Calculated properties

| Crystal | Space group | Method | Result |
|---|---|---|---|
| USe₂Cl | Cmcm | r2SCAN+rVV10 | energy above hull 126 meV/atom; cohesive energy 4.65 eV/atom; states at Fermi level 0.35 per eV per atom; unenhanced Sommerfeld coefficient 3.36 mJ/(mol K²); density 7.06 g/cm³; formation energy with spin-orbit coupling -1.492 eV/atom |
| monoclinic PdRh<sub>3</sub>Se<sub>8</sub> | C2/m | r2SCAN+rVV10 | energy above hull 48 meV/atom; cohesive energy 4.06 eV/atom; states at Fermi level 0.48 per eV per atom; unenhanced Sommerfeld coefficient 13.4 mJ/(mol K²); density 7.43 g/cm³ |
| orthorhombic TaNb<sub>3</sub>Ni<sub>2</sub> | Fmm2 | DFT-r2SCAN | energy above hull 1 meV/atom; cohesive energy 6.28 eV/atom; states at Fermi level 1.10 per eV per atom; unenhanced Sommerfeld coefficient 15.60 mJ/(mol K²); density 10.27 g/cm³; formation energy with spin-orbit coupling -0.192 eV/atom |
| monoclinic Ba<sub>6</sub>RhPd<sub>3</sub> | P2<sub>1</sub>/c | DFT-r2SCAN | energy above hull 52 meV/atom; cohesive energy 3.39 eV/atom; states at Fermi level 0.60 per eV per atom; unenhanced Sommerfeld coefficient 14.2 mJ/(mol K²); density 5.60 g/cm³ |